Calculated properties

Task: estimate the r2SCAN+rVV10 result for BaAl2Te4 in #97.
Answer: minimum aluminum–tellurium bond distance d_min 2.63 Å and minimum barium–tellurium bond distance d_min 3.60 Å

Task: estimate the r2SCAN result for Fe5Si in #123.
Answer: Fe 3d PDOS at EF (states/eV/Fe atom) 0.45 and Si 3p PDOS at EF (states/eV/Si atom) 0.18

Q: What does PBEsol give for La4Ga2Pb3Ge3 in #5?
A: The ΔEf is -0.5 eV per atom.

Task: estimate the HSE06 with spin–orbit coupling result for holes in Ba3MoO6 in #148 (remark: The holes are so heavy that they may hop rather than move in bands, which the calculation assumes).
Answer: thermopower S with 1e+18 carriers/cm³ at 600 K 841 uV/K, thermopower S with 1e+19 carriers/cm³ at 600 K 643 uV/K, thermopower S with 1e+20 carriers/cm³ at 600 K 445 uV/K and thermopower S with 1e+21 carriers/cm³ at 600 K 249 uV/K

Q: What does r2SCAN give for Nb4Pt5Sn5 in #82?
A: The Pugh's ratio B/G is 2.59, the speed of sound (longitudinal) is 4.61 km/s, the transverse speed of sound is 2.33 km/s, the average sound velocity is 2.61 km/s, the Debye temperature TD is 279 K and the minimum lattice thermal conductivity κ_min is 0.67 W/(m·K).

Task: estimate the HSE06 result for K2MgH3F in Immm (at 4.5 GPa).
Answer: theoretical direct gap Eg,dir 5.322 eV

Q: What does r2SCAN+U give for Ag2BiCuF8 in P-1?
A: The Ag 4d PDOS at EF (states/eV/Ag atom) is 1.53, the Bi 6s PDOS at EF (states/eV/Bi atom) is 0.019, the Bi 6p PDOS at EF (states/eV/Bi atom) is 0.026, the Cu 3d PDOS at EF (states/eV/Cu atom) is 0.019 and the F 2p PDOS at EF (states/eV/F atom) is 0.16.

Q: What does r2SCAN give for Sc6Co2Si in #71?
A: The ΔEf is -0.3 eV per atom.